Calculated properties

formula & symmetry & functional & remark & result \\
\hline
Cs2CdBr4 & Pnma & r²SCAN & - & unit cell volume 1170 Å³; number of formula units Z 4 \\
RhOSe & P2$_{1}$/c, No. 14 & r²SCAN+rVV10 & - & cell volume 169.8 Å³; number of atoms in the cell 12; volume per atom 14.15 Å³ \\
GaHCl & I4/mmm, No. 139 & r²SCAN & doubtful: two programs disagree under PBEsol & cell volume V 310.4 Å³; number of atoms in the cell 12 \\
trigonal lithium hexafluorozirconate & - & r²SCAN & - & unit cell volume 98.53 Å³; number of formula units Z 1; volume per atom 10.95 Å³ \\
BiNbTi$_{5}$Zr & Amm2, No. 38 & r²SCAN+SOC & - & unit cell volume (Z = 2) 300.1 Å³ \\
PbSnTe2 & R-3m & r²SCAN+rVV10 & - & volume of the unit cell (hexagonal axes, 12 atoms) 395.9 Å³ \\
Ba5Nb4O15 & P-3m1 & r²SCAN & - & conventional cell volume (24 atoms) 345.6 Å³ \\
Ti3TeS5 & Cm & HSE06+D3(BJ) & - & volume of the unit cell (18 atoms) 348.2 Å³; volume per atom 19.34 Å³ \\